Formula	Space group	Theory	Resistivity times mean free path along worst axis [×10⁻¹⁶ Ω m²]
monoclinic MnIr₃	C2/m, #12	DFT-r2SCAN	17.3